AgCuMgAlSe$_{4}$ (I$\bar{4}$, No. 82), wavelength: 1064, thickness: 10
functional: r²SCAN+rVV10
variation of reflectance R with polarisation at 1064 nm: 41 points